r2SCAN+rVV10 run on Ba7SrPd3 (Cm) finished: electron count per formula unit in the interstitial region = 0.20
r2SCAN+rVV10 run on Ba4NBr3 (#31) finished: electron count per formula unit in the interstitial region = 0.43